Simulation summary

G0W0@r2SCAN gives SrAg2Bi2 (P4/nmm) a lifetime of electrons at 2 eV by G0W0 of 18.6 fs, an inelastic mean free path of electrons at 2 eV by G0W0 of 8.7 nm, an inelastic mean free path of electrons at 5 eV by G0W0 of 1.3 nm, a lifetime of holes at 2 eV by G0W0 of 6.4 fs and an inelastic mean free path of holes at 2 eV by G0W0 of 3.4 nm.
DFT (r2SCAN) predicts that NaSr2WO6 (P21/c) has a quadrupole coupling size (Sr) of 26.2 MHz, a highest NQR line (Sr) of 4.36 MHz, a field gradient Vzz (W) of 8.66 ×10²¹ V/m² and a field gradient's asymmetry (W) of 0.73.
r2SCAN+U gives monoclinic Cu2Ni2O5 (P2/c) a largest atomic moment of 1.65 μB, a magnetisation of 0.00 T and a lead of parallel spins over the best other order of -29 meV per magnetic atom.
DFT (r2SCAN) predicts that tetragonal NiSn4 (P4/mmm) has a unscreened plasma energy of free electrons of 7.02 eV, a least unscreened plasma energy over polarisations of 6.83 eV, a lowest plasmon of 14.02 eV, a plasmonic quality −ε1/ε2 at 633 nm of 0.81, a sunlight absorbed by an opaque piece of 26 % and a daylight through a 10 nm film of 18 %.
r2SCAN with HSE06 band edges gives a Ge dopant on an Al site in tetragonal FeAl3 (P42/mnm) (site 8j at 0.34 0.34 0.26, in the growth that favours it most) (remark: further charges may be stable) a formation energy with Fermi level in mid gap of 0.12 eV.
DFT (r2SCAN) gives monoclinic Na4Li5(BO3)3 (C2/c) an electron Frohlich coupling of 3.78, an electron polaron binding of 219 meV, an electron polaron mass of 1.4 m_e and a mean longitudinal polar phonon of 55 meV.
r2SCAN+rVV10 gives orthorhombic SiS(101) (Pnma) a surface energy of 0.1 J/m2.
r2SCAN shifted to the HSE06 gap predicts that monoclinic RbTmP4O12 (P21/c) has a refractive index at long wavelengths of 1.61, an electronic permittivity of 2.60, a refractive index at 589 nm of 1.62, a birefringence at long wavelengths of 0.008, a birefringence at 589 nm of 0.009 and a Abbe number of 82.